Crystal & Symmetry & measured & Theory & Result \\
\hline
monoclinic K$_2$W$_2$O$_7$ & P2$_1$/c & - & r2SCAN & shear modulus μ 32.4 GPa; tensile modulus 82.3 GPa; Poisson ratio (ν) 0.27; calculated density 5.78 g cm⁻³; bulk modulus of elasticity 52.0 GPa; universal elastic anisotropy index 1.9 \\
monoclinic ZnSnSi$_2$O$_6$ & C2/c & - & r2SCAN & shear modulus μ 44.1 GPa; tensile modulus 112 GPa; Poisson ratio (ν) 0.27; calculated density 4.20 g cm⁻³; bulk modulus of elasticity 66.9 GPa; universal elastic anisotropy index 1.9 \\
Ho2ScRu2Si3 & C2/m & - & r2SCAN & shear modulus μ 73 GPa; tensile modulus 183 GPa \\
monoclinic KNb$_5$Te$_8$ & C2/m & - & r²SCAN+rVV10 & shear modulus μ 32 GPa; tensile modulus 81 GPa \\
orthorhombic FeGe$_2$O$_4$ & Imma & - & r²SCAN+U & shear modulus μ 51.3 GPa; tensile modulus 137 GPa; Poisson ratio (ν) 0.34; calculated density 5.31 g cm⁻³; bulk modulus of elasticity 133 GPa; universal elastic anisotropy index 1.7 \\
monoclinic Sc$_8$C$_2$O & C2/m & - & r2SCAN & shear modulus μ 50.2 GPa; tensile modulus 127 GPa; Poisson ratio (ν) 0.26; calculated density 3.31 g cm⁻³; bulk modulus of elasticity 87.4 GPa; universal elastic anisotropy index 0.58 \\
inverse spinel CuFe2O4 & Imma & CuFe2O4 (phase not stated): Young's modulus = 150 GPa (298 K, approximate), density = 5.35 g/cm³ (X-ray density) & r²SCAN+U & shear modulus μ 65.9 GPa; tensile modulus 176 GPa; Poisson ratio (ν) 0.34; calculated density 5.36 g cm⁻³; bulk modulus of elasticity 178 GPa; universal elastic anisotropy index 0.42 \\
tetragonal NdZn$_2$Ge$_2$ & I4/mmm & - & r2SCAN & shear modulus μ 15 GPa; tensile modulus 43 GPa \\
Nb4Mn3Fe & Pmmm & - & r2SCAN & shear modulus μ 89.5 GPa; tensile modulus 236 GPa; Poisson ratio (ν) 0.32; calculated density 8.61 g cm⁻³; bulk modulus of elasticity 219 GPa; universal elastic anisotropy index 0.39 \\
Ca2LaGeN & P4/mmm & - & r2SCAN & shear modulus μ 55.1 GPa; tensile modulus 131 GPa; Poisson ratio (ν) 0.19; calculated density 4.39 g cm⁻³; bulk modulus of elasticity 69.6 GPa; universal elastic anisotropy index 0.03 \\
CsBa2Au2Bi & P-3m1 & - & r²SCAN+rVV10 & shear modulus μ 16 GPa; tensile modulus 40 GPa \\
rhombohedral Y$_8$Ge$_3$Te$_3$Se & R$\bar{3}$m & - & r²SCAN+rVV10 & shear modulus μ 42.1 GPa; tensile modulus 104 GPa; Poisson ratio (ν) 0.23; calculated density 5.49 g cm⁻³; bulk modulus of elasticity 64.5 GPa; universal elastic anisotropy index 0.87 \\